DFT results

Q: What does DFT (r2SCAN) give for PuAc$_2$N$_4$ in I4/mmm, #139?
A: The magnetisation is 0.19 T and the spin polarisation at Fermi level is 100 %.

Task: estimate the r2SCAN+U result for AcCoIrO<sub>6</sub> in P312.
Answer: field gradient Vzz (O) 5.67 ×10²¹ V/m², field gradient's asymmetry (O) 0.90, quadrupole coupling size (O) 3.51 MHz and highest NQR line (O) 0.943 MHz

Task: estimate the DFT (r2SCAN) result for Nd2MoO4(SeO3)2 in P-1.
Answer: energy of formation -2.28 eV/atom

Q: What does hybrid DFT (HSE06) give for Mn<sub>3</sub>CoFe<sub>6</sub>Ni<sub>6</sub> in I4mm (+3% uniaxial deformation along [001], cell otherwise fixed)?
A: The net moment is 2.22 μB/atom.

Q: What does DFT (r2SCAN) give for SrPd7Bi2P2 in C2/m?
A: The energy of formation is -0.51 eV/atom.

Q: What does TASK give for the Mg<sub>5</sub>Ni(110) surface in P4/mmm (film thickness 8.8 Å)?
A: The density of states within about 0.2 eV of the Fermi level is 0.440 states/eV per atom.

Q: What does DFT (r2SCAN) give for Ba<sub>2</sub>Cu<sub>5</sub>Si<sub>2</sub> in Cmcm?
A: The density is 5.52 g/cm³, the energy above competing phases is 34 meV/atom, the cohesive energy is 3.88 eV/atom and the states at Fermi level is 0.32 per eV per atom.

Q: What does DFT (r2SCAN) give for Pd<sub>2</sub>Pt<sub>8</sub>Cu in C2/m?
A: The reflectance (450 nm) is 70 %, the reflectance (550 nm) is 74 %, the reflectance (633 nm) is 76 % and the reflectance (650 nm) is 77 %.

Q: What does DFT (r2SCAN) give for La<sub>2</sub>MoO<sub>6</sub> in C2/c?
A: The elastic constant (C44) is 47.3 GPa, the elastic constant (C55) is 55.0 GPa, the elastic constant (C66) is 37.4 GPa, the elastic constant (C15) is 8.1 GPa, the elastic constant (C25) is 6.9 GPa and the elastic constant (C35) is 11.4 GPa.

Q: What does r2SCAN+rVV10 give for SnHgCu$_{2}$Te$_{2}$S$_{2}$ in C2 (300 K)?
A: The lattice thermal conductivity within one 100 nm grain (a) is 0.84 W/(m K), the lattice thermal conductivity within one 100 nm grain (b) is 1.1 W/(m K) and the lattice thermal conductivity within one 100 nm grain (c) is 1.1 W/(m K).

Q: What does r2SCAN+rVV10 give for the CuMg<sub>2</sub>InSe<sub>4</sub>(001) surface in Cm?
A: The surface energy is 0.54 J/m2.

Task: estimate the PBEsol+DMFT result for the (110) surface of SrCuMnSe3 in Cmcm (7.5 Å film).
Answer: largest lasting moment of a d shell in the paramagnet 4.130 μB and largest instantaneous moment of a d shell 4.219 μB

Q: What does PET-OMat-S (machine-learned potential) give for the Co<sub>3</sub>Cu(110) surface in P4/mmm (film thickness 5.2 Å)?
A: The surface energy is 2.30 J/m2.

Q: What does hybrid DFT (HSE06) give for a vacancy of As next to interstitial H in cubic BAs in F-43m (remark: v_As–H_i(0) can rearrange into a lower defect; v_As–H_i(-1) can rearrange into a lower defect; v_As–H_i can rearrange into a lower defect)?
A: The transition level above valence band (0/-1) is 1.02 eV and the transition level below conduction band (0/-1) is 0.81 eV.

Q: What does DFT (r2SCAN) give for Na<sub>2</sub>Au<sub>3</sub>Si<sub>2</sub> in C2/m?
A: The volume is 19.4 Å³/atom.

Task: estimate the DFT-PBEsol result for ordered GeS<sub>0.25</sub>Se<sub>0.5</sub>Te<sub>0.25</sub> in P4/mmm.
Answer: energy of formation -0.18 eV/atom

Task: estimate the r2SCAN+rVV10 result for zinc-blende cadmium(II) selenide in F-43m (T = 300 K).
Answer: cubic forces at classical thermal displacements percent of harmonic 25, four phonon percent of heat carrying phonons scattering 42 and tunnelling percent of conductivity 2

Q: What does r2SCAN+rVV10 give for amorphous Al<sub>0.47</sub>B<sub>0.34</sub>Si<sub>0.19</sub>O<sub>1.48</sub>N<sub>0.08</sub> (remark: a learned potential made the glass)?
A: The harmonic heat capacity (500 K) is 1.06 J/(g K) and the harmonic heat capacity (600 K) is 1.14 J/(g K).

Task: estimate the DFT (r2SCAN) result for CaNi<sub>12</sub>P<sub>6</sub> in R-3m.
Answer: interband ε2 (3 eV) 12 and interband ε2 (5 eV) 6.3

Q: What does DFT (r2SCAN) give for Cr<sub>5</sub>Mn<sub>4</sub> in I4/mmm?
A: The electrons per atom (filled shells, Cr 3d) is 5.1, the band centre from the Fermi level (filled shells, Cr 3d) is -2.55 eV, the electrons per atom (filled shells, Mn 3d) is 5.6 and the band centre from the Fermi level (filled shells, Mn 3d) is -3.47 eV.

Task: estimate the r2SCAN+U+rVV10 result for NiTeO<sub>4</sub> in Imma.
Answer: layer ionisation energy 7.31 eV, layer electron affinity 5.62 eV, layer thickness between outermost nuclei 6.08 Å, layer spacing in the crystal 8.38 Å and shortest contact between layers 2.78 Å

Task: estimate the r2SCAN+rVV10 result for RbP15 in P-1.
Answer: computed band gap 1.48 eV

Q: What does DFT (r2SCAN) give for Sc<sub>3</sub>Ni<sub>6</sub>Zn<sub>2</sub> in Im-3m?
A: The states at the Fermi level per eV per atom of its element (Sc 3d) is 0.58, the states at the Fermi level per eV per atom of its element (Ni 3d) is 0.33 and the states at the Fermi level per eV per atom of its element (Zn 3d) is 0.010.

Task: estimate the DFT (r2SCAN) result for CaPtCd in Pnma.
Answer: volume 22.1 Å³/atom